When PmHO (R-3m, No. 166) is calculated with r2SCAN, the unit cell volume (hexagonal axes, 18 atoms) is 254.9 Å³.